First-principles data

We ran r2SCAN+U+rVV10 on RbMnBr₃ (P6₃cm) and found that its share of the positive part of the expansion at 300 K that modes with a negative Grüneisen parameter cancel, by r2SCAN+U is 0.00 % and its product of Young's modulus and the square of r2SCAN+U's mean linear expansion at 300 K with dispersion forces is 21.5 J/(m³ K²).